First-principles data

HfZrCN in P3m1; r2SCAN; volume of the unit cell (4 atoms) 49.20 Å³